Computed values

When Cs4H4Se3SO16 (P1) is calculated with PBEsol, the unit-cell volume (Z = 1) is 481.1 Å³ and the volume per atom is 17.18 Å³. We ran r2SCAN+rVV10 on CsZnCl3 (Pm-3m) and found that its unit-cell volume (5 atoms) is 123.0 Å³ and its volume per atom is 24.61 Å³. When CoRb2H5 (P4/mmm) is calculated with r2SCAN, the unit-cell volume (8 atoms) is 129.0 Å³. When InAlS3 (R3c) is calculated with WC, the unit-cell volume (hexagonal axes) is 588.5 Å³, the number of atoms in the cell is 30 and the volume per atom is 19.62 Å³. We ran rev-vdW-DF2 on Fe2(SeO3)3 (ferric selenite) (P63/m) and found that its unit-cell volume is 396.2 Å³ and its number of atoms in the cell is 28. When Ru3PrB2 (P6/mmm) is calculated with r2SCAN, the unit-cell volume is 81.00 Å³ and the number of atoms in the cell is 6. We ran PBEsol on Pd8Si3Ge (I4mm) and found that its unit-cell volume is 348.8 Å³, its number of atoms in the cell is 24 and its volume per atom is 14.53 Å³. We ran r2SCAN+rVV10 on Sc2TeS (R-3m) and found that its unit-cell volume (hexagonal axes, 12 atoms) is 252.6 Å³.